Ca1 Zn1 in #63, +1.2% [100]/[010] shear strain / PBEsol / density of states within about 0.2 eV of the Fermi energy 0.814 states/eV per atom / E_strained − E_unstrained 0.214 meV/atom / tangential stress 0.217 GPa